Q: What does HSE06 hybrid DFT give for P at a substitutional site adjacent to the O interstitial in germanium (remark: shallow levels aren't counted)?
A: The only stable charge is 1 e.

Task: estimate the HSE06 hybrid DFT result for As on N's site next to Ge on Ga's site in wurtzite GaN (P63mc) (remark: shallow levels aren't counted).
Answer: only stable charge 1 e

Task: estimate the HSE06 hybrid DFT result for a Be-on-B substitution adjacent to a Si-on-B substitution in boron nitride (F-43m, cubic) (remark: shallow levels aren't counted).
Answer: only stable charge 0 e